crystal & symmetry & case & experiment & functional & result \\
\hline
Mg5Ga3 & Pnma & - & - & r2SCAN, from the optical spectrum & Drude plasma frequency 5.13 eV \\
baddeleyite (ZrO₂) & - & at 3 GPa & ZrO2 (monoclinic, P21/c) at ambient pressure: shear modulus 97 GPa (polycrystal, extrapolated to zero porosity), Young's modulus 240 GPa (ceramic), Poisson's ratio 0.3 (ceramic); ZrO2 (phase not stated) at ambient pressure: longitudinal speed of sound 7020 m/s (ceramic, sample density 5.70 g/cm3), transverse speed of sound 3660 m/s (ceramic, sample density 5.70 g/cm3) & GGA-PBEsol & arithmetic mean of the Voigt and Reuss shear moduli 94.23 GPa; E_VRH 238.5 GPa; Poisson's ratio (Voigt–Reuss–Hill average) 0.266; polycrystalline longitudinal elastic wave velocity v_l 7.032 km/s; isotropic aggregate V_S 3.972 km/s \\
Na₄BiInO₆ & C2, no. 5 & - & - & a calculation of effective masses (r2SCAN on HSE06's structure, without spin-orbit coupling) & m_h* along the lightest direction 8.24 m_0; largest principal effective mass of holes 17.9 m_0; energy separation to the next band at the valence band maximum 0.06 eV; minimum CB to CB+1 separation ΔE_min around the CBM 3.75 eV; minimum splitting between the top two valence bands near the VBM 0.00 eV \\
CuZn₂AlS₄ & I4̄, no. 82 & temperature: 300, bands: hse06, carriers: holes, doping: 19 & - & perturbation theory (r2SCAN) & electronic relative permittivity ε_el provided to AMSET 5.7 \\
KCu₄Te₃S & R3̄m, no. 166 & - & - & r²SCAN & volume per atom 27.6 Å³ per atom \\
sulvanite-type Cu₃TaSe₄ & - & +1.6% uniaxial strain along [111] & - & r²SCAN & static dielectric constant 6.8 \\
ordered Hf₀.₅Zr₀.₅O₂ & P4̄m2, no. 115 & - & - & r²SCAN & ω_max(Γ) without LO-TO splitting 660 1/cm; dominant Raman peak position (120–400 cm⁻¹ window) 307 1/cm; differential Raman cross-section per unit volume of the most intense peak between 120 and 400 cm⁻¹ 296.4 10⁻⁹ per cm and steradian; total Raman efficiency S_tot in the 120–400 cm⁻¹ window without LO lines 368.5 10⁻⁹ per cm and steradian; area of the most intense Raman band in the 120–400 cm⁻¹ range as a percentage of the full-spectrum area 53 % \\
Sr₂(OH)₃F & P2₁, no. 4 & - & - & r2SCAN+rVV10 & net spin moment 0.00 Bohr magnetons per atom \\